DFT results

With r2SCAN meta-GGA, we obtain for CuMnTeS (R3m) a heat capacity at constant volume (50 K) of 35.6 J/(mol K), a heat capacity at constant volume (100 K) of 64.8 J/(mol K), a heat capacity at constant volume (200 K) of 87.2 J/(mol K), a heat capacity at constant volume (298 K) of 93.6 J/(mol K), a heat capacity at constant volume (600 K) of 98.0 J/(mol K) and a heat capacity at constant volume (1000 K) of 99.2 J/(mol K).

With r2SCAN meta-GGA, we obtain for AuLaPd$_4$ (Cmmm) an energy above hull (E$_{hull}$) of 0.0 meV/atom, an E$_{coh}$ of 4.60 eV per atom, an electronic DOS g(E$_F$) of 0.47 per eV per atom, a bare linear specific-heat coefficient γ$_b$ of 6.60 mJ/(mol K²), a calculated density of 11.13 g/cm³ and a spin-orbit-corrected formation energy per atom of -0.649 eV per atom.

With PBEsol+DMFT, we obtain for TaV3Pt8Ni4 (I222) an electronic specific heat coefficient of 44.80 mJ/(mol K²).

With r2SCAN meta-GGA, we obtain for MgTaSn (P4/nmm) an energy above hull (E$_{hull}$) of 49 meV/atom, an E$_{coh}$ of 4.43 eV per atom, an electronic DOS g(E$_F$) of 0.36 per eV per atom, a bare linear specific-heat coefficient γ$_b$ of 2.58 mJ/(mol K²), a calculated density of 8.54 g/cm³ and a spin-orbit-corrected formation energy per atom of -0.120 eV per atom.

With PBEsol+DMFT, we obtain for Al$_2$GaNi$_9$ (P4/mmm) an electronic specific heat coefficient of 63.11 mJ/(mol K²).

With PBEsol+DMFT, we obtain for Pd2S (P63/mmc) an electronic specific heat coefficient of 4.743 mJ/(mol K²).

With r2SCAN+U, we obtain for CuO$_6$Rh$_3$ (Cmmm) an energy above hull (E$_{hull}$) of 71 meV/atom, an electronic DOS g(E$_F$) of 0.43 per eV per atom, a bare linear specific-heat coefficient γ$_b$ of 10.1 mJ/(mol K²) and a calculated density of 7.15 g/cm³.

With r2SCAN+rVV10, we obtain for AsIr$_3$La$_8$Te$_4$ (R$\bar{3}$m) an energy above hull (E$_{hull}$) of 33 meV/atom, an E$_{coh}$ of 5.78 eV per atom, an electronic DOS g(E$_F$) of 0.57 per eV per atom, a bare linear specific-heat coefficient γ$_b$ of 21.6 mJ/(mol K²), a calculated density of 7.72 g/cm³ and a spin-orbit-corrected formation energy per atom of -1.408 eV per atom.

Calculations on Al$_3$Mg$_4$ (P6/mmm) with r2SCAN meta-GGA yield an energy above hull (E$_{hull}$) of 39 meV/atom, an E$_{coh}$ of 2.50 eV per atom, an electronic DOS g(E$_F$) of 0.43 per eV per atom, a bare linear specific-heat coefficient γ$_b$ of 7.14 mJ/(mol K²) and a calculated density of 2.13 g/cm³. Experiment gives Al3Mg4 (phase not stated) a density of 2.15 g/cm³.

Calculations on Ce$_2$LaPd$_2$Rh$_2$Si$_4$ (Immm) with r2SCAN meta-GGA yield an energy above hull (E$_{hull}$) of 2 meV/atom, an E$_{coh}$ of 5.57 eV per atom, an electronic DOS g(E$_F$) of 0.66 per eV per atom, a bare linear specific-heat coefficient γ$_b$ of 17.2 mJ/(mol K²) and a calculated density of 7.35 g/cm³.

With r2SCAN meta-GGA, we obtain for Fe$_3$Sb (Fm$\bar{3}$m) an energy above hull (E$_{hull}$) of 150 meV/atom, an E$_{coh}$ of 3.99 eV per atom, an electronic DOS g(E$_F$) of 0.71 per eV per atom, a bare linear specific-heat coefficient γ$_b$ of 6.72 mJ/(mol K²), a calculated density of 8.88 g/cm³ and a spin-orbit-corrected formation energy per atom of 0.153 eV per atom.

Calculations on CaSb$_2$Zn (I4/mmm) with r2SCAN+rVV10 yield an energy above hull (E$_{hull}$) of 22 meV/atom, an E$_{coh}$ of 2.98 eV per atom, an electronic DOS g(E$_F$) of 0.13 per eV per atom, a bare linear specific-heat coefficient γ$_b$ of 1.28 mJ/(mol K²), a calculated density of 5.72 g/cm³ and a spin-orbit-corrected formation energy per atom of -0.611 eV per atom.

Calculations on MgPdZn$_6$ (C2/m) with r2SCAN meta-GGA yield an energy above hull (E$_{hull}$) of 108 meV/atom, an E$_{coh}$ of 1.99 eV per atom, an electronic DOS g(E$_F$) of 0.24 per eV per atom, a bare linear specific-heat coefficient γ$_b$ of 4.56 mJ/(mol K²) and a calculated density of 7.12 g/cm³.

With r2SCAN+rVV10, we obtain for Ba2SnBiSb (Pmmn) an energy above hull (E$_{hull}$) of 46 meV/atom, an E$_{coh}$ of 3.56 eV per atom, an electronic DOS g(E$_F$) of 0.40 per eV per atom, a bare linear specific-heat coefficient γ$_b$ of 4.70 mJ/(mol K²), a calculated density of 6.55 g/cm³ and a spin-orbit-corrected formation energy per atom of -0.919 eV per atom.

Calculations on Bi$_5$NaTi$_3$ (P6/mmm) with r2SCAN+rVV10 yield an energy above hull (E$_{hull}$) of 42 meV/atom, an E$_{coh}$ of 3.43 eV per atom, an electronic DOS g(E$_F$) of 0.46 per eV per atom, a bare linear specific-heat coefficient γ$_b$ of 9.90 mJ/(mol K²), a calculated density of 7.87 g/cm³ and a spin-orbit-corrected formation energy per atom of -0.223 eV per atom.

Calculations on InSnTe (R$\bar{3}$m) with r2SCAN+rVV10 yield a vibrational entropy at 50 K of 30.6 J/(mol K), a vibrational entropy at 100 K of 64.5 J/(mol K), a vibrational entropy at 200 K of 109.8 J/(mol K), a vibrational entropy at 298 K of 138.3 J/(mol K), a vibrational entropy at 600 K of 189.9 J/(mol K) and a vibrational entropy at 1000 K of 228.0 J/(mol K).

With PBEsol+DMFT, we obtain for the (1 0 0) surface plane of GeLaTi (P4/nmm) (10.3 Å film) an electronic specific heat coefficient of 11.634 mJ/(mol K²).

Calculations on NdZn$_3$ (Pnma) with r2SCAN meta-GGA yield an energy above hull (E$_{hull}$) of 9 meV/atom, an electronic DOS g(E$_F$) of 0.56 per eV per atom, a bare linear specific-heat coefficient γ$_b$ of 5.28 mJ/(mol K²) and a calculated density of 7.34 g/cm³.

With r2SCAN meta-GGA, we obtain for AgO$_6$Y$_3$ (P$\bar{1}$) a vibrational entropy at 50 K of 12 J/(mol K), a vibrational entropy at 100 K of 48 J/(mol K), a vibrational entropy at 200 K of 132 J/(mol K), a vibrational entropy at 298 K of 205 J/(mol K), a vibrational entropy at 600 K of 359 J/(mol K) and a vibrational entropy at 1000 K of 482 J/(mol K).

With PBEsol+DMFT, we obtain for CoPt (P$\bar{3}$m1) an electronic specific heat coefficient of 43.40 mJ/(mol K²).

With r2SCAN meta-GGA, we obtain for Fe$_3$Nb$_2$Rh (P6$_3$/mmc) an energy above hull (E$_{hull}$) of 59 meV/atom, an E$_{coh}$ of 5.51 eV per atom, an electronic DOS g(E$_F$) of 1.01 per eV per atom, a bare linear specific-heat coefficient γ$_b$ of 14.22 mJ/(mol K²) and a calculated density of 8.90 g/cm³.

Calculations on MoZnAl2 (I-4m2) with PBEsol+DMFT yield an electronic specific heat coefficient of 0.796 mJ/(mol K²).

Calculations on tantalum monoboride (TaB) (Cmcm) with a learned potential, harmonic, on a structure that the potential relaxed and DFT didn't yield an upper-to-lower edge frequency ratio of the lowest phonon band gap (machine-learning potential, 1 if no gap) of 2.1, a vibrational zero-point energy calculated with a machine learning force field of 69.5 meV/atom and a vibrational entropy at 298 K from a machine-learning potential of 37.2 J/(mol K).

Calculations on Ta2C (P63mc) with r2SCAN, harmonic, at constant volume yield a harmonic heat capacity at 298 K by r2SCAN of 59.4 J/(mol K). As measured, Ta2C (hexagonal, P-3m1) has a heat capacity of 60.9 J/(mol K) (298 K).